{"formula": "LaNiGe3", "sg": "Cmmm", "xc": "r2SCAN", "permittivity at 633 nm (ε1)": 2.3, "permittivity at 633 nm (ε2)": 20}
{"formula": "CuAuTe", "sg": "C2/m", "xc": "r2SCAN+rVV10", "exfoliation energy [meV/Å²]": 25.4, "exfoliation energy [meV/atom]": 71, "layer states at Fermi level [per eV per atom]": 0.24, "layer work function [eV]": 4.58, "layer thickness between outermost nuclei [Å]": 4.92}
{"formula": "TaAg2Ga3", "sg": "P4mm", "xc": "SCAN", "remark": "doubtful", "density of states within about 0.2 eV of the Fermi level [states/eV per atom]": 0.397}
{"formula": "Sr11Ru4O24", "sg": "I41/a", "xc": "r2SCAN", "elastic constant (C16) [GPa]": 2.7}
{"formula": "Co5Ga4Al", "sg": "P4/mmm", "case": "-0.75% uniaxial strain along [110]", "xc": "r2SCAN", "energy relative to the unstrained cell [meV/atom]": 0.577, "uniaxial stress, positive in tension [GPa]": -2.077}
{"formula": "non-crystalline GeO2-HfO2-TiO2-Bi2O3 (molar ratio 66:21.6:9.3:3.1)", "xc": "r2SCAN", "remark": "a learned potential made the glass", "static dielectric constant": 10.5}
{"formula": "Au4In7Cu", "sg": "P-43m", "xc": "PET-OMAD-S (machine-learned potential)", "lowest optical phonon at the zone centre (negative if imaginary) [cm⁻¹]": 29.23}
{"formula": "Ba2NpAmO6", "sg": "Fm-3m", "xc": "HSE06", "calculated band gap [eV]": 2.32}
{"formula": "MgCd4SSe4", "sg": "Imm2", "xc": "r2SCAN+D4", "hole mass (harmonic mean over directions) [m_e]": 0.356}
{"formula": "TlSbCl6", "sg": "C2/c", "case": "121Sb Mössbauer parameters", "xc": "r2SCAN+rVV10", "isomer shift against InSb (Sb) [mm/s]": 4.64, "quadrupole coupling (Sb) [mm/s]": -0.55, "field gradient Vzz (Sb) [×10²¹ V/m²]": 1.25, "field gradient's asymmetry (Sb)": 0.13}
{"formula": "AgCu2NbSe4", "sg": "P-42m", "xc": "r2SCAN+rVV10", "shear modulus [GPa]": 19.0, "Young's modulus [GPa]": 48.2, "Poisson ratio": 0.27, "density [g/cm³]": 5.55, "hydrostatic bulk modulus [GPa]": 35.0, "universal anisotropy index": 1.0}
{"formula": "C10H14", "sg": "P21/c", "xc": "r2SCAN+rVV10", "bulk over shear modulus": 2.32, "longitudinal sound speed [km/s]": 3.49, "transverse sound speed [km/s]": 1.83, "mean sound speed [km/s]": 2.04, "Debye temperature [K]": 300, "minimum lattice thermal conductivity [W/(m K)]": 0.97}
{"formula": "Ba2IrZn", "sg": "Amm2", "case": "193Ir Mössbauer parameters", "xc": "r2SCAN", "isomer shift against Ir metal (Ir) [mm/s]": 1.53}
{"formula": "R-3c IrF3(10-14) on F-43m ZnSe(110)", "xc": "r2SCAN+rVV10 with HSE06 band edges", "valence offset (film less substrate) [eV]": 0.204, "conduction offset (film less substrate) [eV]": 1.09}
{"formula": "junction between In0.375Al0.625As0.75P0.25 and InP grown on AlAs0.625Sb0.375(110)", "xc": "HSE06 with spin–orbit coupling", "electron barrier from the first layer into the second [eV]": -0.399, "hole barrier from the first layer into the second [eV]": 0.071, "calculated first layer's gap [eV]": 1.734, "calculated second layer's gap [eV]": 1.406}
{"formula": "Ca3Co7B2", "sg": "R-3m", "xc": "r2SCAN", "calculated band gap [eV]": 0.00}
{"formula": "C3H3BrN2", "sg": "P21/c", "xc": "r2SCAN+rVV10", "mean Bader basin volume (C) [Å³]": 9.3, "mean Bader basin volume (H) [Å³]": 4.9, "mean Bader basin volume (N) [Å³]": 15.5, "mean Bader basin volume (Br) [Å³]": 36.2}
{"formula": "Ca4Zn3", "sg": "R-3m", "xc": "r2SCAN", "elastic constant (C11) [GPa]": 54.1, "elastic constant (C12) [GPa]": 19.5, "elastic constant (C13) [GPa]": 14.2, "elastic constant (C33) [GPa]": 53.7, "elastic constant (C44) [GPa]": 17.0, "elastic constant (C14) [GPa]": 1.0}
{"formula": "SrMg2Bi2", "sg": "P-3m1", "xc": "HSE06 with spin–orbit coupling", "undoped conductivity over relaxation time (300 K) [×10¹⁸ per Ω m s]": 5.4e-05, "undoped conductivity over relaxation time (600 K) [×10¹⁸ per Ω m s]": 0.018, "undoped conductivity over relaxation time (900 K) [×10¹⁸ per Ω m s]": 0.22}
{"formula": "Li3LaBi2S6", "sg": "C2/m", "xc": "r2SCAN", "electrons per atom (filled shells, La 5d)": 1.8, "electrons per atom (filled shells, La 4f)": 0.2, "band centre from the valence band top (filled shells, La 4f) [eV]": -1.50, "electrons per atom (filled shells, Bi 6s)": 2.0, "band centre from the valence band top (filled shells, Bi 6s) [eV]": -9.72, "electrons per atom (filled shells, Bi 6p)": 2.1}
{"formula": "Ag2CdSnS4", "sg": "Pm", "xc": "r2SCAN+rVV10", "states at Fermi level with spin-orbit coupling [per eV per atom]": 0.015}
{"formula": "Mg4ZrZn5", "sg": "P4/mmm", "xc": "r2SCAN", "calculated band gap [eV]": 0.00}
{"formula": "hexagonal lanthanum oxide", "case": "O vacancy adjacent to substitutional Hf on the La site", "xc": "HSE06", "net spin moment (charge +2) [μB]": 1}
{"formula": "Ge9Si", "sg": "Cmcm", "xc": "r2SCAN", "formation energy [eV per atom]": 0.04}